LaSnSbO6 (space group P-31c, trigonal) / MACE-MPA-0 (machine-learned potential) / cell volume 262.9 Å³ / number of formula units Z 2
Al$_2$MgSe$_4$ (space group P$\bar{4}$2m) / PET-OMAD-S (machine-learned potential) / volume of the unit cell (7 atoms) 173.3 Å³
Zr$_4$C$_2$SSe (space group P$\bar{6}$m2) / r²SCAN / conventional cell volume 128.0 Å³ / number of formula units Z 1 / volume per atom 16.00 Å³
TmBO$_3$ (space group P$\bar{6}$2c) / PBE0 / conventional cell volume (Z = 4) 247.6 Å³